Calculated properties

RPBE run on (0 1 0)-oriented Co3Si surface (Cmmm) (remark: on (010), next to Co) finished: RPBE energy barrier for dissociative chemisorption of N2(g) = 1.87 eV, dissociation barrier of adsorbed N2 (RPBE) = 2.11 eV, RPBE transition-state energy for N2 dissociation = 1.87 eV